DFT results

formula, symmetry, functional, remark, result
Nb5AlC2, Immm, r2SCAN meta-GGA, -, magnetic moment 0.00 μB/formula unit
MgV3(SO4)6, P1, r2SCAN+U, -, total magnetic moment 5.00 μB per formula unit
HgZrTe, "P4/nmm, No. 129", r2SCAN+rVV10, -, total magnetic moment 0.00 μB per formula unit
Co4Rh5Pt, P-3m1, r2SCAN meta-GGA, the magnetic order is undecided, magnetic moment 8.39 μB per formula unit
Al11S16, "P-4m2, No. 115", r2SCAN meta-GGA, -, total magnetic moment 0.00 μB per formula unit
La5Ge3As, P63/mcm, r2SCAN meta-GGA, -, net moment per formula unit 0.00 μB
MoVS3Se, "P3m1, No. 156", vdW-DF2, -, total magnetic moment 0.86 μB per formula unit
RbMg2IO6, "P-31m, No. 162", DFT (PBE), -, net moment per formula unit 0.00 μB
MnCoSn4, "I422, No. 97", HSE06 hybrid DFT, other calculations of this phase find no net moment, magnetic moment 4.71 μB per formula unit
Ti3Ge, "Pm-3m, No. 221", r2SCAN+rVV10, -, total magnetic moment 0.00 μB/formula unit
Pb3MgSe2S2, "I4/mmm, No. 139", r2SCAN+rVV10, -, total spin moment 0.00 μB/formula unit
Sc4ON3, "Pm-3m, No. 221", r2SCAN meta-GGA, -, total magnetic moment 0.00 μB per formula unit
BaLaTiN3, P21/c, r2SCAN meta-GGA, -, net moment per formula unit 0.00 μB
MnNi2In, Fm-3m, DFT (PBEsol), -, magnetic moment 4.26 μB per formula unit
Ru3As2, P-4m2, r2SCAN+rVV10, -, total magnetic moment 2.72 μB per formula unit
Ba2WCuO6, "I4/mmm, No. 139", DFT-LDA, "doubtful: the run may have ended in a false, metastable or unconverged electronic or spin state", magnetic moment 0.00 μB per formula unit
CoNi2, "P-3m1, No. 164", DFT-LDA, -, magnetic moment per formula unit 2.97 μB
olivine LiNiPO4, -, HSEsol, in its own antiferromagnetic order, total spin moment 0.00 μB/formula unit
HfNiBi, Pmma, r2SCAN meta-GGA, -, net moment per formula unit 0.00 μB
SrW2O7, "Cmc21, No. 36", r2SCAN meta-GGA, -, magnetic moment 0.00 μB per formula unit
Fe2N, "P-31m, No. 162", DFT (PBEsol), -, net moment per formula unit 2.66 μB
ZrNiGa, "P-62m, No. 189", r2SCAN meta-GGA, -, magnetic moment per formula unit 0.00 μB
Mn3Ag3O4, "R-3m, No. 166", DFT-LDA, not the ground state, total spin moment 13.94 μB per formula unit
TaFe3, "I-42d, No. 122", r2SCAN meta-GGA, -, net moment 6.63 μB/formula unit
HfCo2Ag, "P4/mmm, No. 123", BEEF-vdW, another spin order may be lower, magnetic moment 0.84 μB/formula unit
V6OsSi, "Pm-3, No. 200", r2SCAN meta-GGA, -, magnetic moment per formula unit 0.00 μB
MnCo2, "Fd-3m, No. 227", MS0, -, magnetic moment 7.27 μB per formula unit
BaFe2TiO6, R3, DFT (PBE), -, magnetic moment 0.00 μB per formula unit
Ba5Ga5Sn, "P-6m2, No. 187", r2SCAN meta-GGA, -, magnetic moment per formula unit 0.00 μB
Ba2BiInO6, "C2/m, No. 12", r2SCAN meta-GGA, -, magnetic moment per formula unit 0.00 μB
WCrTe4, P-6m2, DFT (PBE), other calculations of this phase find no net moment, net moment 2.03 μB/formula unit
FePd2Al4, "R-3m, No. 166", r2SCAN meta-GGA, -, total spin moment 0.00 μB per formula unit